Calculated properties

Meep, on r²SCAN with the gap of HSE06 gives SrZnOTe (R3m) a wire-grid extinction ratio at 193 nm of 32.0 dB and a wire-grid transmittance at 193 nm of 25 %.